Computed values

revTPSS run on KAlSe2 (space group I4/mcm), +2.4% biaxial strain in the (001) plane, other dimensions held finished: average electron effective mass = 0.23 m_e